r2SCAN+rVV10 gives WN(10-12) on a CaMg2Sb2(0001) substrate a shortest distance across of 2.06 Å and an interface dipole of 1.58 eV.
r2SCAN+rVV10 predicts that P-3m1 TiSe2(0001) on Fm-3m CaF2(111) has a shortest distance across of 2.98 Å and an interface dipole of -0.0607 eV.
r2SCAN+rVV10 gives LaMg3(100) on a monoclinic HfO2(10-1) substrate a shortest distance across of 2.01 Å and an interface dipole of 0.09 eV.
r2SCAN+rVV10 predicts that C2/m CuAl(11-2) on Fm-3m RbI(100) has a shortest distance across of 2.63 Å and an interface dipole of 1.42 eV.
r2SCAN+rVV10 gives Cmcm TiSi2(021) on R-3c InF3(10-14) a shortest distance across of 1.66 Å and an interface dipole of -0.980 eV.
r2SCAN+rVV10 gives I4/mmm Pa(110) on R-3 CrI3(0001) a shortest distance across of 3.12 Å and an interface dipole of -1.63 eV.
r2SCAN+rVV10 gives LuS(100) on a GaP(100) substrate a shortest distance across of 2.66 Å.
r2SCAN+rVV10 predicts that Pd4S(100) on a cubic ZrO2(110) substrate has a shortest distance across of 2.09 Å and an interface dipole of 1.13 eV.
r2SCAN+rVV10 predicts that Si(100) on a SiO2(100) (I-42d) substrate, lattice match 3 has a shortest distance across of 1.63 Å.
r2SCAN+rVV10 gives GaSb(100) on a CdSnAs2(100) substrate, lattice match 3 a shortest distance across of 2.43 Å.
r2SCAN+rVV10 gives Pnma NiGe(101) on R-3m Bi2Te3(0001) a shortest distance across of 2.47 Å and an interface dipole of 0.294 eV.
r2SCAN+rVV10 predicts that RuAl(110) on a VFeSb(110) substrate, lattice match 2 has a shortest distance across of 2.38 Å and an interface dipole of 0.767 eV.
r2SCAN+rVV10 gives Cd(10-10) on a CaTa4O11(10-12) substrate a shortest distance across of 2.23 Å.
r2SCAN+rVV10 predicts that tetragonal YSi2(001) on a PbS(100) substrate has a shortest distance across of 2.52 Å.
r2SCAN+rVV10 predicts that Pm-3m MgAg(110) on Cmc21 Ag2GeS3(100) has a shortest distance across of 2.57 Å and an interface dipole of -0.62 eV.
r2SCAN+rVV10 predicts that Fd-3m MgCu2(110) on Pna21 BeSiN2(010) has a shortest distance across of 1.89 Å and an interface dipole of -0.56 eV.